At the r²SCAN level, SrHgPb (#186) shows a conventional cell volume (Z = 2) of 183.1 Å³. According to PET-MAD-S 1.6 (machine-learned potential), Zr2Ti3N5 (C2/m) has a conventional cell volume of 213.6 Å³ and a number of formula units Z of 2.